When CaZn2As2 (space group No. 164) is calculated with r2SCAN (remark: without LO-TO splitting), the highest phonon wavenumber at q = 0 (without LO–TO splitting) is 217 1/cm. When ZrZn5Ga (space group No. 123) is calculated with r²SCAN+SOC, the formation enthalpy is 0.0 eV atom⁻¹. When the point defect Sb(Zn) in ZnInGaO4 (IGZO) (space group No. 160) is calculated with r²SCAN with HSE06 band edges (remark: further charges may be stable), the (3+/1+) CTL above the VBM is 2.21 eV and the (3+/1+) CTL below the CBM is 0.80 eV. We ran r2SCAN on Sc2Fe2Si2C (space group No. 12) and found that its C46 is 3.4 GPa. We ran rev-vdW-DF2 on Ba7Bi3O2 (space group No. 139) and found that its formation enthalpy is -1.6 eV atom⁻¹. When ordered Mg0.125Cd0.875Te (space group No. 216) is calculated with r²SCAN+rVV10, the formation enthalpy is -0.6 eV atom⁻¹. When a neutral Ag-on-V antisite in Ag2V3S6Se (space group P31m) (36-atom cell) is calculated with r2SCAN, the DOS near EF (about ±0.4 eV) is 0.298 states/eV per atom. We ran r2SCAN on MoCoZn2 (space group P4mm) and found that its bulk resistivity times mean free path along the axis where the product is largest is 28.6 ×10⁻¹⁶ Ω m². When free holes in Cu2MoSe4 (space group No. 121) is calculated with HSE06 + spin-orbit coupling, the S (900 K, doping 1e+18 cm⁻³) is 713 μV/K, the S (900 K, doping 1e+19 cm⁻³) is 516 μV/K, the S (900 K, doping 1e+20 cm⁻³) is 323 μV/K and the S (900 K, doping 1e+21 cm⁻³) is 155 μV/K. We ran r2SCAN on Ba3ScTe2O9 (space group No. 164) and found that its perceptual lightness L* is 47, its color coordinate a* is 0.00, its CIELAB b* is -9 and its chroma in the CIE L*a*b* colour space is 9. When AgGaSnTe4 (space group No. 82) is calculated with r²SCAN + spin-orbit coupling (remark: The undoped crystal's own electrons and holes change the coefficient by 10 μV/K or more up to 10¹⁹ per cm³ at 900 K, and the second set's often at heavier doping and lower temperature too. Those values hang on the gap, and on giving electrons and holes the same relaxation time. r2SCAN usually makes a gap too narrow. HSE06 gives these bands a gap of 0.96 eV), the undoped electrical conductivity over relaxation time along the a axis at 300 K is 8.3e-06 ×10¹⁸ per Ω m s, the undoped electrical conductivity over relaxation time along the a axis at 600 K is 0.0070 ×10¹⁸ per Ω m s, the undoped electrical conductivity over relaxation time along the a axis at 900 K is 0.098 ×10¹⁸ per Ω m s, the intrinsic electrical conductivity in the c direction divided by the relaxation time at 300 K is 6.9e-06 ×10¹⁸ per Ω m s, the intrinsic electrical conductivity in the c direction divided by the relaxation time at 600 K is 0.0072 ×10¹⁸ per Ω m s and the intrinsic electrical conductivity in the c direction divided by the relaxation time at 900 K is 0.10 ×10¹⁸ per Ω m s. We ran SCAN+rVV10 on an isolated sheet of TeSe2 (space group No. 5) (1 layer) (remark: doubtful: it relaxed to a cell whose proportions differ from the given one's by over 8%) and found that its cleavage energy Ecl is 0.3 J/m2. When CsSn2VBr8 (space group P-1) is calculated with r²SCAN + spin-orbit coupling, the magnetization due to electron spin is 0.06 T. We ran r²SCAN + spin-orbit coupling on free holes in CdGa4As4Se (space group No. 160) (remark: The undoped crystal's own electrons and holes change the coefficient by 10 μV/K or more up to 10¹⁸ per cm³ at 900 K, and the second set's often at heavier doping and lower temperature too. Those values hang on the gap, and on giving electrons and holes the same relaxation time. r2SCAN usually makes a gap too narrow. HSE06 gives these bands a gap of 1.04 eV) and found that its S (300 K, doping 1e+18 cm⁻³) is 368 μV/K, its S (300 K, doping 1e+19 cm⁻³) is 194 μV/K, its S (300 K, doping 1e+20 cm⁻³) is 86 μV/K and its S (300 K, doping 1e+21 cm⁻³) is 39 μV/K. We ran r2SCAN on the ScMo2Al4(001) surface (space group No. 139) and found that its work function Φ is 3.9 eV. When Fe13Co2 (space group No. 12) is calculated with r²SCAN + spin-orbit coupling, the Co orbital moment for magnetization along the b axis is 0.065 μ_B. When ThRh4B4 (space group No. 137) is calculated with r2SCAN, the ε1 at 633 nm is 3.7 and the ε2 at 633 nm is 17. We ran r2SCAN on Mg3RuRh2Sn3 (space group No. 189) and found that its ε″ (interband, 3 eV) is 9.5 and its ε″ (interband, 5 eV) is 8.3. When ZrNi2Si2 (space group I4/mmm) is calculated with mBEEF, the DOS near EF (about ±0.4 eV) is 0.572 states/eV per atom. We ran r²SCAN+U on Na2NiMn2O6 (space group No. 12) and found that its net spin moment is 0.4 μ_B/atom. When CsAuI2Cl2 (space group No. 14) is calculated with r²SCAN+rVV10, the atomic volume is 41 A^3/atom. We ran r²SCAN+rVV10 on the (112) surface of SrY2Al2Ge2Te3 (space group Cm) and found that its surface energy per unit area is 0.7 J/m2. We ran r²SCAN+rVV10 on CsNBr (space group No. 164) and found that its ⟨V_Bader⟩(Cs) is 40.0 Å³, its ⟨V_Bader⟩(N) is 18.8 Å³ and its ⟨V_Bader⟩(Br) is 46.7 Å³. We ran r²SCAN+U on Sr2MnTiO6 (space group No. 123) (at 600 K) and found that its median mean free path of heat-carrying phonons is 1.7 nm, its median heat-carrier speed is 4.1 km/s and its median phonon lifetime (heat-carrying modes) is 0.41 ps.